When manganese arsenide (10-10) (P63/mmc)/copper(100) (Fm-3m) is calculated with r2SCAN+rVV10, the interface separation energy is 2.01 J m⁻², the shortest film–substrate distance is 2.29 Å and the ΔΦ (MnAs relative to Cu) is 0.297 eV.

We ran r2SCAN+rVV10 on spinel-structured zinc aluminate (001) covered by gold(111) (remark: this method failed a lab check: a work of adhesion's change between two substrates) and found that its work of interfacial separation per unit area is 0.75 J m⁻², its work of adhesion Wad (at most 2γ_metal) is 0.75 J m⁻² and its wetting angle is 113 deg.

When Ba2PCl(0001) (R-3m)/BaAgSb(0001) (P63/mmc), coincidence cell 3 is calculated with r2SCAN+rVV10, the interface separation energy is 0.463 J m⁻², the shortest film–substrate distance is 3.09 Å and the potential step due to the interface dipole is 1.19 eV.

We ran r2SCAN+rVV10 on Sb(0001) on Al2O3(100) (β-gallia structure) (remark: this method failed a lab check: a work of adhesion's change between two substrates) and found that its work of interfacial separation per unit area is 0.260 J m⁻², its work of adhesion Wad (at most 2γ_metal) is 0.261 J m⁻² and its wetting angle is 97.6 deg.